Computed values

Within r²SCAN+rVV10, monoclinic NiVTe₄ (C2/m) is found to have a magnitude of C_Q(V) of 5.49 MHz and a max. NQR freq. (V) of 1.10 MHz. tetragonal CaCoRuC₂ (I4̄m2) was studied in r2SCAN, where its magnitude of C_Q(Co) equals 9.29 MHz, its max. NQR freq. (Co) equals 1.99 MHz, its principal component of the electric field gradient at the ruthenium site equals 10.4 ×10²¹ V/m², its ruthenium electric field gradient (EFG) asymmetry parameter equals 0.00, its magnitude of C_Q(Ru) equals 115 MHz and its max. NQR freq. (Ru) equals 34.6 MHz.